| crystal | symmetry | case | theory | strain normal to the (001) plane [%] |
|---|---|---|---|---|
| tetragonal RbCuWO$_4$ | I$\bar{4}$, #82 | under biaxial strain of -1.5% in the (001) plane | HSE06 hybrid DFT | 1.755 |
| tetragonal WPd$_2$Ag | P4/mmm, #123 | under biaxial strain of -0.75% in the (001) plane | r2SCAN meta-GGA | 0.883 |